DFT results

With r2SCAN, we obtain for Mo12AlGe3 (Pmmm) a bulk resistivity times mean free path along the axis where the product is largest of 12.1 ×10⁻¹⁶ Ω m².